HgAg₂GeS₄ (Pc, monoclinic), Tm_{Hg} defect / DFT-HSE06 (remark: 4f levels left out) / ε(0/+) − Ev 1.52 eV / Ec − ε(0/+) 0.01 eV